crystal  space group  functional  result
ordered Cs0.75Na0.25Sn  Cmcm, No. 63  r²SCAN  energy above the ground-state hull 0.0 meV per atom; cohesive energy 2.42 eV atom⁻¹; D_calc 4.25 g cm⁻³; heat of formation with spin-orbit effects included -0.401 eV atom⁻¹
Ca3Ga4O9  Cmm2, No. 35  r²SCAN  energy above the ground-state hull 0.0 meV per atom; cohesive energy 5.27 eV atom⁻¹; D_calc 4.24 g cm⁻³
Na5EuTaP4  Cc, No. 9  r²SCAN  energy above the ground-state hull 0.0 meV per atom; cohesive energy 3.43 eV atom⁻¹; D_calc 3.52 g cm⁻³; heat of formation with spin-orbit effects included -0.786 eV atom⁻¹
K2HgNpCl6  R3, No. 146  r2SCAN+rVV10  energy above the ground-state hull 120 meV per atom; cohesive energy 3.53 eV atom⁻¹; D_calc 3.42 g cm⁻³; heat of formation with spin-orbit effects included -1.978 eV atom⁻¹